{"formula": "BaHg2", "sg": "P6/mmm", "xc": "r²SCAN", "interband ε2 at 0.5 eV": 44, "interband ε2 at 0.75 eV": 38, "interband ε2 at 1 eV": 27, "interband ε2 at 1.25 eV": 22, "interband ε2 at 1.5 eV": 19, "interband ε2 at 2 eV": 10}
{"formula": "Bi2PdCa", "sg": "Cmcm, no. 63", "xc": "r2SCAN+rVV10", "interband ε2 at 0.5 eV": 49, "interband ε2 at 0.75 eV": 35, "interband ε2 at 1 eV": 32, "interband ε2 at 1.25 eV": 24, "interband ε2 at 1.5 eV": 20, "interband ε2 at 2 eV": 14}